Calculated properties

ZrPd$_{6}$Bi [No. 123] by r²SCAN → energy of formation -0.53 eV per atom
stannite copper manganese tin selenide [No. 121] by r²SCAN shifted to the HSE06 gap → calculated onset above band gap 0.03 eV, onset of direct absorption at 10 per μm 1.66 eV, direct absorption at 589 nm 22 per μm, efficiency of an ideal solar cell 0.5 μm thick by direct absorption 27.3 %
Mg2Pd4Pt2B [I4/mmm] by r²SCAN → energy of formation -0.65 eV per atom
MnFeSi$_{2}$ [No. 4] by r²SCAN → largest atomic moment 1.99 μB, magnetisation 0.81 T, size of the spin polarisation at Fermi level 67 %, lead of parallel spins over the best other order 21 meV per magnetic atom
SrAg$_{3}$As$_{2}$ [No. 12] by r²SCAN → mean interband ε2 from 800 to 2500 nm 9.2
YMg4Ga2 [Cmmm] by r²SCAN → shear modulus 33.1 GPa, Young's modulus 82.6 GPa, Poisson ratio 0.25, density 3.58 g/cm³, hydrostatic bulk modulus 54.4 GPa, universal anisotropy index 0.42
fenaksite (KNaFeSi$_{4}$O$_{10}$) by r²SCAN+U shifted to the HSE06 gap → onset of direct absorption at 1 per μm 5.62 eV, calculated onset above band gap 2.43 eV, onset of direct absorption at 10 per μm 6.94 eV, direct absorption at 589 nm 0.00 per μm, efficiency of an ideal solar cell 0.5 μm thick by direct absorption 0.2 %
ZrNi$_{4}$Ge$_{2}$ [No. 136] by r²SCAN → energy of formation -0.47 eV per atom
Ca$_{2}$TiVN$_{4}$ [No. 166] by r²SCAN → bulk modulus 196 GPa
CuZnCr$_{4}$S$_{8}$ [No. 22], neutral Cu$_\text{S}$ defect (next to 3 Cr and 1 Cu), 28-atom supercell by HSE06 → density of states within about 0.4 eV of the Fermi level 0.184 states/eV per atom, spin polarisation near the Fermi level 55.72 %, net spin moment of the cell 23 μB, largest spin moment on one atom 2.919 μB
NaCdAs [No. 62], Li$_\text{Cd}$ defect, in the growth regime where the defect forms most readily by r²SCAN with HSE06 band edges → formation energy with Fermi level in mid gap 0.05 eV
AsSeS [P21] by r²SCAN+rVV10 → elastic constant (C44) 7.6 GPa, elastic constant (C55) 2.4 GPa, elastic constant (C66) 5.0 GPa, elastic constant (C15) 2.4 GPa, elastic constant (C25) 0.3 GPa, elastic constant (C35) 0.9 GPa